First-principles data

Q: What does r2SCAN+rVV10 give for monoclinic AuGeTe$_3$ (C2/m, no. 12)?
A: The states at Fermi level with spin-orbit coupling is 0.29 per eV per atom.

Task: estimate the DFT-r2SCAN result for Sc6Pt5Al (P2/m).
Answer: states at Fermi level with spin-orbit coupling 0.54 per eV per atom and cohesive energy with spin-orbit coupling 5.61 eV/atom

Q: What does DFT-r2SCAN give for rhombohedral Ti$_2$Ta$_2$NbC$_5$ (titanium tantalum niobium carbide) (R3m, no. 160)?
A: The states at Fermi level with spin-orbit coupling is 0.29 per eV per atom and the cohesive energy with spin-orbit coupling is 7.68 eV/atom.

Q: What does DFT-r2SCAN give for cubic intermetallic La$_{12}$Ru$_6$Sn (Im$\bar{3}$, no. 204)?
A: The states at Fermi level with spin-orbit coupling is 0.96 per eV per atom.

Q: What does DFT-r2SCAN give for MgPt5Zn4 (P4/mmm)?
A: The states at Fermi level with spin-orbit coupling is 0.21 per eV per atom and the cohesive energy with spin-orbit coupling is 3.99 eV/atom.

Task: estimate the DFT-r2SCAN result for orthorhombic ZrSnGe (zirconium tin germanide) (Cmcm, no. 63).
Answer: states at Fermi level with spin-orbit coupling 0.25 per eV per atom

Q: What does DFT-r2SCAN give for HfNi4Ru (F-43m)?
A: The states at Fermi level with spin-orbit coupling is 1.26 per eV per atom and the cohesive energy with spin-orbit coupling is 5.34 eV/atom.

Task: estimate the r2SCAN+rVV10 result for hexagonal WMoTe$_3$Se (P$\bar{6}$m2, no. 187).
Answer: states at Fermi level with spin-orbit coupling 0.014 per eV per atom

Q: What does r2SCAN+rVV10 give for orthorhombic CaSn$_3$Te$_4$ (calcium tin telluride) (Cmmm, no. 65)?
A: The states at Fermi level with spin-orbit coupling is 0.001 per eV per atom.

Q: What does DFT-r2SCAN give for Sr2PdPt3Sn4 (P-4m2)?
A: The states at Fermi level with spin-orbit coupling is 0.43 per eV per atom.

Q: What does DFT-r2SCAN give for rhombohedral intermetallic Sc$_3$Ni$_8$Sn (R3m, no. 160)?
A: The states at Fermi level with spin-orbit coupling is 0.83 per eV per atom.

Task: estimate the DFT-r2SCAN result for Ta2P5 (Pnma).
Answer: states at Fermi level with spin-orbit coupling 0.43 per eV per atom and cohesive energy with spin-orbit coupling 5.16 eV/atom

Task: estimate the DFT-r2SCAN result for tetragonal intermetallic MgTaNi$_2$ (P4/mmm, no. 123).
Answer: states at Fermi level with spin-orbit coupling 0.67 per eV per atom and cohesive energy with spin-orbit coupling 4.73 eV/atom

Task: estimate the DFT-r2SCAN result for monoclinic HfFe$_2$P$_2$ (hafnium iron phosphide) (P2$_1$/m, no. 11).
Answer: states at Fermi level with spin-orbit coupling 0.41 per eV per atom and cohesive energy with spin-orbit coupling 5.07 eV/atom

Task: estimate the r2SCAN+rVV10 result for monoclinic Zr$_3$VTe$_8$ (zirconium vanadium telluride) (C2/m, no. 12).
Answer: states at Fermi level with spin-orbit coupling 0.45 per eV per atom

Task: estimate the DFT-r2SCAN result for tetragonal Ca$_2$Rh$_3$PtSb$_4$ (calcium rhodium platinum antimonide) (P$\bar{4}$m2, no. 115).
Answer: states at Fermi level with spin-orbit coupling 0.51 per eV per atom